Calculated properties

Ag2 Si1 Sn1 Sr1 (I4mm) by r²SCAN => cell volume V 228.0 Å³, number of formula units Z 2
beta-ZrI2 by r2SCAN+rVV10 => volume of the conventional unit cell 387.9 Å³, number of atoms in the cell 12
Ce1 N2 Te1 Th1 (I4mm) by r²SCAN => unit cell volume (10 atoms) 213.4 Å³, volume per atom 21.34 Å³
CaAg (Pm-3m) by GGA-PBEsol => unit-cell volume (2 atoms) 48.22 Å³, volume per atom 24.11 Å³
LiNi (R-3m) by vdW-DF-C09 => cell volume (hexagonal axes) 221.6 Å³, number of formula units Z 9
MgAl2O4 spinel (Fd-3m) by GGA-PBEsol => volume of the unit cell (56 atoms) 532.5 Å³
Cl1 Co2 I1 Se2 (Pmm2) by r2SCAN+rVV10 => conventional cell volume 128.5 Å³, number of atoms in the cell 6
Ba1 Sb2 Sn1 Zn1 (Cmc21) by HSE06 => unit-cell volume (Z = 4) 632.1 Å³
Zn3AlO4 (I-42m) by SevenNet-0 (machine-learned potential) => unit cell volume (16 atoms) 201.0 Å³
cubic BAs (F-43m) by r2SCAN+D3(BJ) => unit cell volume 108.3 Å³, number of atoms in the cell 8
C1 Hf1 O4 (P21) by r2SCAN+rVV10 => cell volume V 885.6 Å³, number of formula units Z 12, volume per atom 12.30 Å³
In1 Li1 Mg1 Ni1 (I-4m2) by GGA-PBE => unit cell volume 127.8 Å³, number of formula units Z 2, volume per atom 15.97 Å³
Ag2NiF8 (P-1) by r2SCAN+U => unit cell volume (Z = 1) 147.8 Å³
vacancy-ordered double perovskite Rb2MoCl6 by GGA-PBEsol => volume of the conventional unit cell 968.6 Å³, number of atoms in the cell 36, volume per atom 26.91 Å³
Cd1 Hg1 Te5 Zn3 (R3m) by PET-OMAD-S (machine-learned potential) => volume of the conventional unit cell (hexagonal axes) 915.7 Å³, number of formula units Z 3
Ge1 Li1 Rh1 Ti1 (F-43m) by PET-MAD-S 1.6 (machine-learned potential) => cell volume V (16 atoms) 220.0 Å³